[PBEsol+DMFT] (110)-oriented IrCr5 surface (P4/mmm, #123), d_slab = 8.0 Å: Sommerfeld coefficient γ = 32.700 mJ/(mol K²)
[PBEsol+DMFT] Mn4VPtC2 (Immm): Sommerfeld coefficient γ = 27.304 mJ/(mol K²)
[PBEsol+DMFT] NiNbAs (P-62m, #189): Sommerfeld coefficient γ = 4.815 mJ/(mol K²)
[PBEsol+DMFT] Ti3CrC2N2 (P3m1, #156): Sommerfeld coefficient γ = 23.768 mJ/(mol K²)
[PBEsol+DMFT] AlTiH6 (R-3, #148): Sommerfeld coefficient γ = 7.912 mJ/(mol K²)
[PBEsol+DMFT] (100)-oriented GaCoGe surface (P4/nmm, #129), d_slab = 3.9 Å: Sommerfeld coefficient γ = 11.754 mJ/(mol K²)
[PBEsol+DMFT] PdSe2F (C2221, #20), uniaxial [100] strain of +3%, laterally clamped: Sommerfeld coefficient γ = 4.548 mJ/(mol K²)
[PBEsol+DMFT] Sn2PtCo2Pd (P3m1, #156), cell parameters taken from PdCo2PtGe2: Sommerfeld coefficient γ = 13.332 mJ/(mol K²)